First-principles data

Sc3BPb (Pm-3m) / GGA-PBEsol / longitudinal acoustic velocity (polycrystalline average) 5.504 km/s / S-wave velocity of the polycrystalline material 3.455 km/s / Debye temperature (elastic) 418.2 K
magnesium zinc oxide (MgZnO2) (#187), ε_[1-100] = -2%, uniaxial / GGA-PBEsol / longitudinal acoustic velocity (polycrystalline average) 6.857 km/s / S-wave velocity of the polycrystalline material 3.355 km/s / Debye temperature (elastic) 502.6 K
IrPt (P4/mmm) / GGA-PBE / longitudinal acoustic velocity (polycrystalline average) 4.663 km/s / S-wave velocity of the polycrystalline material 2.420 km/s / Debye temperature (elastic) 326.6 K
zinc-blende AlAs (F-43m), +4.5% uniaxial strain along [001] / GGA-PBEsol / longitudinal acoustic velocity (polycrystalline average) 5.713 km/s / S-wave velocity of the polycrystalline material 3.262 km/s / Debye temperature (elastic) 378.0 K [expt.: unstrained AlAs (F-43m): longitudinal speed of sound = 5.7 km/s (approximate, derived from GaAs/AlAs superlattice line frequencies with elastic model, along growth axis, Raman folded acoustic phonons); unstrained AlAs (cubic, F-43m): Debye temperature = 417 K (300 K)]